DFT (PBE) gives alpha-CW a cell volume V (2 atoms) of 21.04 Å³ and a volume per atom of 10.52 Å³.
r2SCAN meta-GGA gives In4O12Sn3 in R3, No. 146 a cell volume V (hexagonal axes) of 692.0 Å³, a number of formula units Z of 3 and a volume per atom of 12.14 Å³.
DFT (PBE) gives HfNbO8Ru2 in C2/m, No. 12 a cell volume V (Z = 2) of 278.5 Å³.
r2SCAN meta-GGA predicts that AuLi2PS4 in I-4, No. 82 has a cell volume V of 320.8 Å³, a number of atoms in the cell of 16 and a volume per atom of 20.05 Å³.